Task: estimate the r2SCAN+rVV10 result for monoclinic C6H7ClN2O3 in #14.
Answer: ΔEf -0.24 eV/atom

Task: estimate the DFT (LDA) result for RbSrRhF6 in P312.
Answer: ΔEf -2.76 eV/atom

Task: estimate the DFT-r2SCAN result for hexagonal Nd-Co-Zn compound NdCoZn4 in #187.
Answer: ΔEf -0.24 eV/atom

Task: estimate the DFT-r2SCAN result for tetragonal MnFe3SiB4 in #105.
Answer: ΔEf -0.22 eV/atom

Task: estimate the RPA@PBEsol result for cubic ruthenium germanide (Ru3Ge) in #225 (remark: doubtful: it includes the strain energy of another functional's geometry).
Answer: ΔEf 0.16 eV/atom

Q: What does DFT-r2SCAN give for Cu5ScO4 in P2/c?
A: The ΔEf is -1.26 eV/atom.

Task: estimate the DFT-HSE06 result for V4Co4Si3Ge in P-43m.
Answer: ΔEf -0.40 eV/atom

Task: estimate the r2SCAN+rVV10 result for ScAlSe3 in Cmc21 (no spin).
Answer: ΔEf -1.48 eV/atom